HSE06 hybrid DFT gives Au3PbO6 [C2/m] a max. abs. magnetic moment per Pb atom (within atomic spheres) of 0.15 μ_B and a max. abs. magnetic moment per O atom (within atomic spheres) of 0.13 μ_B.
r2SCAN meta-GGA gives NbPt9Zn2 [P4/mmm] a Zn quadrupolar coupling constant CQ (absolute value) of 1.14 MHz and a highest pure quadrupole resonance frequency of zinc of 0.342 MHz.
r2SCAN meta-GGA predicts that B33 nitinol [Cmcm] has a shortest Ti–Ni distance of 2.52 Å.
HSE06 hybrid DFT predicts that LiPt5 [C2/m] has a mean atomic volume of 15 Å³/atom.
vdW-DF-cx gives InZnY2 [P4/mmm] (+2.4% [001] uniaxial strain) (remark: without LO-TO splitting) an ω_max(Γ) of 152 cm⁻¹.
SevenNet-l3i5 (machine-learned potential) predicts that CaMnF6 [R-3] (-3% uniaxial strain along [0001]) (remark: without LO-TO splitting) has an ω_max(Γ) of 596 cm⁻¹.
HSE06 hybrid DFT gives NiTaGe [P-62m] a computed E_gap of 0.0 eV.
HSE06 hybrid DFT gives Na2SrUBr8 [P2/m] a max. abs. magnetic moment per U atom (within atomic spheres) of 1.94 μ_B.